Calculated properties

* L21 GaRu2V, Mn on the Ru site, 1 out of 16: r2SCAN+rVV10 electronic density of states near the Fermi level (within about 0.4 eV) 0.240 states/eV per atom